[DFT-r2SCAN] Ba3Mg4Hg2Bi6 in C2/m, #12: magnetic moment = 0.00 μB per formula unit
[r2SCAN+rVV10] KBaGdWO6 in F-43m, #216: total magnetic moment per formula unit = 7.0 μB
[DFT-r2SCAN] CuScS2 in P3m1, #156: net magnetic moment = 0.00 μB/formula unit
[PBE+U] MnCrO4 in Cmcm, #63: magnetic moment per formula unit = 0.00 μB